Computed values

- MgLaSi (space group P4/nmm, tetragonal): DFT-r2SCAN La 5d projected DOS at the Fermi level (states/eV per La atom) 0.58, La 4f projected DOS at the Fermi level (states/eV per La atom) 0.041, Si 3p projected DOS at the Fermi level (states/eV per Si atom) 0.042
- Ca2Pt4ZnGe3 (space group P-4m2): DFT-r2SCAN Ca 3d projected DOS at the Fermi level (states/eV per Ca atom) 0.38, Pt 5d projected DOS at the Fermi level (states/eV per Pt atom) 0.42, Zn 3d projected DOS at the Fermi level (states/eV per Zn atom) 0.012, Ge 4s projected DOS at the Fermi level (states/eV per Ge atom) 0.046, Ge 4p projected DOS at the Fermi level (states/eV per Ge atom) 0.54
- TiCuKSeS2 (space group P21/m, monoclinic): DFT-r2SCAN Cu 3d projected DOS at the Fermi level (states/eV per Cu atom) 0.048, Ti 3d projected DOS at the Fermi level (states/eV per Ti atom) 0.28, Se 4p projected DOS at the Fermi level (states/eV per Se atom) 0.078, S 3p projected DOS at the Fermi level (states/eV per S atom) 0.017
- Pt6FeV2 (space group P-62m, hexagonal): DFT-r2SCAN V 3d projected DOS at the Fermi level (states/eV per V atom) 1.01, Fe 3d projected DOS at the Fermi level (states/eV per Fe atom) 0.74, Pt 5d projected DOS at the Fermi level (states/eV per Pt atom) 0.34
- Ga2Pt3PdLa2 (space group P3m1, trigonal): DFT-r2SCAN La 5d projected DOS at the Fermi level (states/eV per La atom) 0.49, La 4f projected DOS at the Fermi level (states/eV per La atom) 0.078, Pd 4d projected DOS at the Fermi level (states/eV per Pd atom) 0.14, Pt 5d projected DOS at the Fermi level (states/eV per Pt atom) 0.16, Ga 4s projected DOS at the Fermi level (states/eV per Ga atom) 0.049, Ga 4p projected DOS at the Fermi level (states/eV per Ga atom) 0.53
- SnAl2Y2 (space group P4/mbm, tetragonal): DFT-r2SCAN Y 4d projected DOS at the Fermi level (states/eV per Y atom) 0.46, Al 3p projected DOS at the Fermi level (states/eV per Al atom) 0.17, Sn 5s projected DOS at the Fermi level (states/eV per Sn atom) 0.059, Sn 5p projected DOS at the Fermi level (states/eV per Sn atom) 0.14
- Al3PdSr (space group Cmcm, orthorhombic): DFT-r2SCAN Sr 4d projected DOS at the Fermi level (states/eV per Sr atom) 0.32, Pd 4d projected DOS at the Fermi level (states/eV per Pd atom) 0.14, Al 3p projected DOS at the Fermi level (states/eV per Al atom) 0.26
- In6Au5 (space group C2/m, monoclinic): DFT-r2SCAN Au 5d projected DOS at the Fermi level (states/eV per Au atom) 0.078, In 5s projected DOS at the Fermi level (states/eV per In atom) 0.14, In 5p projected DOS at the Fermi level (states/eV per In atom) 0.43
- Sn4InZn3Sr2 (space group P-4m2, tetragonal): DFT-r2SCAN Sr 4d projected DOS at the Fermi level (states/eV per Sr atom) 0.12, Zn 3d projected DOS at the Fermi level (states/eV per Zn atom) 0.006, In 5s projected DOS at the Fermi level (states/eV per In atom) 0.050, In 5p projected DOS at the Fermi level (states/eV per In atom) 0.059, Sn 5s projected DOS at the Fermi level (states/eV per Sn atom) 0.037, Sn 5p projected DOS at the Fermi level (states/eV per Sn atom) 0.21
- Zn6Zr5Hf (space group Cmmm, orthorhombic): DFT-r2SCAN Hf 5d projected DOS at the Fermi level (states/eV per Hf atom) 0.23, Zr 4d projected DOS at the Fermi level (states/eV per Zr atom) 0.25, Zn 3d projected DOS at the Fermi level (states/eV per Zn atom) 0.004
- Pd3CaSr2As4 (space group P-4m2, tetragonal): DFT-r2SCAN Sr 4d projected DOS at the Fermi level (states/eV per Sr atom) 0.17, Ca 3d projected DOS at the Fermi level (states/eV per Ca atom) 0.26, Pd 4d projected DOS at the Fermi level (states/eV per Pd atom) 0.38, As 4s projected DOS at the Fermi level (states/eV per As atom) 0.024, As 4p projected DOS at the Fermi level (states/eV per As atom) 0.46
- La9Rh4Ir2 (space group P-3c1): DFT-r2SCAN La 5d projected DOS at the Fermi level (states/eV per La atom) 0.48, La 4f projected DOS at the Fermi level (states/eV per La atom) 0.052, Rh 4d projected DOS at the Fermi level (states/eV per Rh atom) 0.13, Ir 5d projected DOS at the Fermi level (states/eV per Ir atom) 0.12
- CaPt2Al3 (space group C2/m): DFT-r2SCAN Ca 3d projected DOS at the Fermi level (states/eV per Ca atom) 0.27, Pt 5d projected DOS at the Fermi level (states/eV per Pt atom) 0.19, Al 3p projected DOS at the Fermi level (states/eV per Al atom) 0.33
- MnW4Ta5 (space group P4/mmm, tetragonal): DFT-r2SCAN Ta 5d projected DOS at the Fermi level (states/eV per Ta atom) 0.35, W 5d projected DOS at the Fermi level (states/eV per W atom) 0.60, Mn 3d projected DOS at the Fermi level (states/eV per Mn atom) 0.47
- La2Pd4InSb3 (space group P-4m2): DFT-r2SCAN Sb 5p projected DOS at the Fermi level (states/eV per Sb atom) 0.34
- LaHgSi (space group Cmcm): DFT-r2SCAN La 5d projected DOS at the Fermi level (states/eV per La atom) 0.59, La 4f projected DOS at the Fermi level (states/eV per La atom) 0.12, Hg 5d projected DOS at the Fermi level (states/eV per Hg atom) 0.011, Si 3p projected DOS at the Fermi level (states/eV per Si atom) 0.16
- GaPtCoTi (space group F-43m, cubic): DFT-r2SCAN Ti 3d projected DOS at the Fermi level (states/eV per Ti atom) 0.39, Co 3d projected DOS at the Fermi level (states/eV per Co atom) 0.089, Pt 5d projected DOS at the Fermi level (states/eV per Pt atom) 0.090, Ga 4s projected DOS at the Fermi level (states/eV per Ga atom) 0.004, Ga 4p projected DOS at the Fermi level (states/eV per Ga atom) 0.078
- TiS5 (space group Cmcm, orthorhombic): r²SCAN+rVV10 Ti 3d projected DOS at the Fermi level (states/eV per Ti atom) 0.002, S 3p projected DOS at the Fermi level (states/eV per S atom) 0.004
- NiCu3 (space group I4/mmm): DFT-r2SCAN Ni 3d projected DOS at the Fermi level (states/eV per Ni atom) 0.68, Cu 3d projected DOS at the Fermi level (states/eV per Cu atom) 0.13
- ZnPd2Hf (space group P4/mmm, tetragonal): DFT-r2SCAN Hf 5d projected DOS at the Fermi level (states/eV per Hf atom) 0.90, Pd 4d projected DOS at the Fermi level (states/eV per Pd atom) 0.27, Zn 3d projected DOS at the Fermi level (states/eV per Zn atom) 0.008
- Pd6Ba3Sb2As (space group P-3m1, trigonal): r²SCAN+rVV10 Ba 5d projected DOS at the Fermi level (states/eV per Ba atom) 0.27, Pd 4d projected DOS at the Fermi level (states/eV per Pd atom) 0.43, Sb 5s projected DOS at the Fermi level (states/eV per Sb atom) 0.009, Sb 5p projected DOS at the Fermi level (states/eV per Sb atom) 0.84, As 4s projected DOS at the Fermi level (states/eV per As atom) 0.007, As 4p projected DOS at the Fermi level (states/eV per As atom) 0.56
- L21 Ni2MgSb: DFT-r2SCAN Ni 3d projected DOS at the Fermi level (states/eV per Ni atom) 0.47, Sb 5s projected DOS at the Fermi level (states/eV per Sb atom) 0.054, Sb 5p projected DOS at the Fermi level (states/eV per Sb atom) 0.36
- Ac2H5 (space group I41/amd, tetragonal): DFT-r2SCAN Ac 6d projected DOS at the Fermi level (states/eV per Ac atom) 0.35, Ac 5f projected DOS at the Fermi level (states/eV per Ac atom) 0.072, H 1s projected DOS at the Fermi level (states/eV per H atom) 0.006
- Y2BiS (space group R-3m): r²SCAN+rVV10 Y 4d projected DOS at the Fermi level (states/eV per Y atom) 0.65, Bi 6s projected DOS at the Fermi level (states/eV per Bi atom) 0.007, Bi 6p projected DOS at the Fermi level (states/eV per Bi atom) 0.16, S 3p projected DOS at the Fermi level (states/eV per S atom) 0.059